* tetragonal Sc2Cu2In [P4/mbm]: HISS density of states within about 0.2 eV of the Fermi energy 0.577 states/eV per atom
* tetragonal Pu2Pt2Ga [P4/mbm]: PBEsol+SOC (remark: not the ground state) density of states within about 0.2 eV of the Fermi energy 2.463 states/eV per atom, max. atomic spin moment ms 4.487 μ_B, largest absolute orbital contribution to an atom's magnetic moment 2.521 μ_B
* cubic Pd2AgAs [Fm-3m], lattice fixed to that of Pd2AgSb: DFT (PBEsol) density of states within about 0.2 eV of the Fermi energy 0.478 states/eV per atom, average Fermi velocity 5.782 10⁵ m/s, direction-averaged ωp 5.306 eV, orientationally averaged ρλ figure of merit 11.05 10⁻¹⁶ Ω m²
* AlB2-type niobium diboride: DFT-LDA density of states within about 0.2 eV of the Fermi energy 0.337 states/eV per atom, average Fermi velocity 8.366 10⁵ m/s
* NiAu2 [C2/m], at 16 GPa: DFT (PBEsol) density of states within about 0.2 eV of the Fermi energy 0.754 states/eV per atom, spin polarisation near the Fermi level -25.34 %, max. atomic spin moment ms 0.193 μ_B
* Sc3C2 [R-3c]: r2SCAN meta-GGA density of states within about 0.2 eV of the Fermi energy 0.650 states/eV per atom, relative energy vs. the P-3m1 polymorph 45.30 meV per atom
* LaZrN2 [R-3m]: rev-vdW-DF2 density of states within about 0.2 eV of the Fermi energy 0.274 states/eV per atom, average Fermi velocity 7.246 10⁵ m/s
* tetragonal PdCoAu6 [I4/mmm]: r2SCAN meta-GGA density of states within about 0.2 eV of the Fermi energy 0.485 states/eV per atom, spin polarisation near the Fermi level -37.51 %, max. atomic spin moment ms 2.105 μ_B
* trigonal Ti3RuPt2Si3 [P3m1]: DFT (PBEsol) (remark: doubtful: the average over energy may be far from the value at the Fermi level itself, and can even change the other way) density of states within about 0.2 eV of the Fermi energy 0.556 states/eV per atom
* trigonal Hf3C2F [P-3m1]: r2SCAN meta-GGA density of states within about 0.2 eV of the Fermi energy 0.290 states/eV per atom
* MgIn2GeN4 [Pmm2]: DFT (PBEsol) density of states within about 0.2 eV of the Fermi energy 0.052 states/eV per atom
* cubic FePd7 [Fm-3m], biaxial ε∥ = +2.25%, (110) plane: r2SCAN meta-GGA density of states within about 0.2 eV of the Fermi energy 1.055 states/eV per atom, spin polarisation near the Fermi level -58.39 %, max. atomic spin moment ms 3.654 μ_B, mL (most magnetic element) 0.066 μ_B, strain energy Es 13.02 meV per atom, mean in-plane stress (negative in compression) 6.224 GPa
* PtCoO2 delafossite, -1.5% uniaxial strain parallel to [0001]: r2SCAN meta-GGA density of states within about 0.2 eV of the Fermi energy 0.105 states/eV per atom, strain energy Es 4.682 meV per atom, uniaxial stress (tension positive) -9.562 GPa
* trigonal Sr6Pt2Au(11-20) surface [P-31m], thickness t = 11.1 Å: r2SCAN meta-GGA (remark: doubtful) density of states within about 0.2 eV of the Fermi energy 0.504 states/eV per atom
* tetragonal Y4AgCd [P4/mmm], lattice fixed to that of Y4AgIn: DFT-LDA density of states within about 0.2 eV of the Fermi energy 1.585 states/eV per atom
* monoclinic K6Hg3O [C2/m], at a pressure of 3 GPa: DFT-LDA density of states within about 0.2 eV of the Fermi energy 0.501 states/eV per atom
* tetragonal Pd8Te [I4/mmm]: r²SCAN+SOC density of states within about 0.2 eV of the Fermi energy 0.971 states/eV per atom
* trigonal Ba2Cu [P-3m1]: SOGGA density of states within about 0.2 eV of the Fermi energy 0.918 states/eV per atom, average Fermi velocity 3.801 10⁵ m/s
* hexagonal InPd [P6_3/mmc]: DFT (PBEsol) density of states within about 0.2 eV of the Fermi energy 0.347 states/eV per atom, average Fermi velocity 9.405 10⁵ m/s
* hexagonal Ti3RuAl3Sn2 [P-62m]: rev-vdW-DF2 density of states within about 0.2 eV of the Fermi energy 0.758 states/eV per atom
* trigonal TlRuCrO6 [P312]: r2SCAN meta-GGA (remark: doubtful: the cells may be in different spin or electronic states, so their differences needn't come from the stated change) density of states within about 0.2 eV of the Fermi energy 0.516 states/eV per atom, spin polarisation near the Fermi level 81.83 %
* trigonal Hf3VP4 [P3m1], lattice fixed to that of Hf3TiP4: TM density of states within about 0.2 eV of the Fermi energy 0.490 states/eV per atom, spin polarisation near the Fermi level 43.49 %, max. atomic spin moment ms 0.933 μ_B
* rhombohedral ScRhH6 [R-3m]: DFT-LDA density of states within about 0.2 eV of the Fermi energy 0.053 states/eV per atom
* FePt6Zn [P4/mmm]: rMS-RPBEl density of states within about 0.2 eV of the Fermi energy 0.731 states/eV per atom, spin polarisation near the Fermi level 10.29 %, max. atomic spin moment ms 3.390 μ_B
* orthorhombic SrRu2Ga5 [Immm]: r²SCAN+rVV10 density of states within about 0.2 eV of the Fermi energy 0.502 states/eV per atom
* cubic indium(II) telluride [Pm-3m], at a pressure of 6 GPa: HSE06 hybrid DFT density of states within about 0.2 eV of the Fermi energy 0.416 states/eV per atom, average Fermi velocity 10.39 10⁵ m/s
* tetragonal ordered Mo0.375W0.625 [I-4m2]: rev-vdW-DF2 density of states within about 0.2 eV of the Fermi energy 0.521 states/eV per atom
* monoclinic ruthenia [C2/m]: TM density of states within about 0.2 eV of the Fermi energy 0.530 states/eV per atom
* CrB-type NbB [Cmcm], +1.6% biaxial strain in the (001) plane: AM05 density of states within about 0.2 eV of the Fermi energy 0.249 states/eV per atom, average Fermi velocity 5.869 10⁵ m/s, strain energy Es 10.18 meV per atom, mean in-plane stress (negative in compression) 9.014 GPa
* TiSi2-type titanium digermanide, -3% uniaxial strain parallel to [010]: optB88-vdW density of states within about 0.2 eV of the Fermi energy 0.368 states/eV per atom
* hexagonal titanium(III) nitride [P-6m2]: DFT-LDA density of states within about 0.2 eV of the Fermi energy 0.940 states/eV per atom, average Fermi velocity 2.376 10⁵ m/s, max. atomic spin moment ms 0.000 μ_B
* tetragonal In6GaBi [P4/mmm], +3% biaxial (100) strain at constant perpendicular cell length: r2SCAN meta-GGA density of states within about 0.2 eV of the Fermi energy 0.452 states/eV per atom, mean in-plane stress (negative in compression) 2.193 GPa